Simulation summary

Q: What does r²SCAN+rVV10 give for RbSr₂US₅ in Immm?
A: The mean Bader charge (Rb) is 0.85 e, the mean Bader charge (Sr) is 1.56 e, the mean Bader charge (U) is 2.14 e and the mean Bader charge (S) is -1.22 e.

Q: What does r²SCAN with spin–orbit coupling give for CB electrons in ordered HgSe₀.₇₅S₀.₂₅ in Pmn2₁ (remark: The undoped crystal's own electrons and holes change the coefficient by 10 μV/K or more up to 10¹⁸ per cm³ at 300 K, up to 10¹⁹ at 600 K and up to 10¹⁹ at 900 K, and the second set's often at heavier doping and lower temperature too. Those values hang on the gap, and on giving electrons and holes the same relaxation time. r2SCAN usually makes a gap too narrow. HSE06 gives these bands a gap of 0.01 eV)?
A: The highest power factor over relaxation time (300 K) is 0.98 ×10¹⁰ W/(m K² s), the highest power factor over relaxation time (600 K) is 2.5 ×10¹⁰ W/(m K² s) and the highest power factor over relaxation time (900 K) is 4.7 ×10¹⁰ W/(m K² s).

Task: estimate the r²SCAN+rVV10 result for C₁₀H₁₂ClNO₃ in P2₁.
Answer: energy above hull 264 meV/atom, cohesive energy 4.71 eV/atom and density 1.56 g/cm³

Task: estimate the r²SCAN result for Ta2VB6 in P6/mmm.
Answer: elastic constant (C11) 651 GPa, elastic constant (C12) 123 GPa, elastic constant (C13) 168 GPa, elastic constant (C33) 396 GPa and elastic constant (C44) 228 GPa

Task: estimate the r²SCAN result for LaCo₂B₂ in I4/mmm.
Answer: phonon energy below which half of the resistivity at 77 K lies 13 meV

Q: What does r²SCAN give for Ni₄ZnSb in C2/m?
A: The states at the Fermi level is 0.62 per eV per atom.

Q: What does r²SCAN give for Au₆Zn₂Al in C2/m (remark: metallic, and in good metals electrons carry most of the heat)?
A: The bulk over shear modulus is 4.64, the longitudinal sound speed is 3.31 km/s, the transverse sound speed is 1.35 km/s, the mean sound speed is 1.53 km/s, the Debye temperature is 179 K and the minimum lattice thermal conductivity is 0.52 W/(m K).

Task: estimate the r²SCAN with spin–orbit coupling result for ordered Ba₀.₇₅Sr₀.₂₅O in Pm-3m.
Answer: valence spin splitting 0.00 meV, valence spin splitting coefficient α 0.00 eV Å, conduction split off energy 0.010 eV, conduction spin splitting 0.00 meV and conduction spin splitting coefficient α 0.00 eV Å